tetragonal Ge2 La1 Mn1 Ni1 (space group I-4m2, no. 119); DFT-r2SCAN; shortest Mn–Ge bond length: 2.47 Å; shortest Ni–Ge bond length: 2.47 Å; shortest La–Ge bond length: 3.25 Å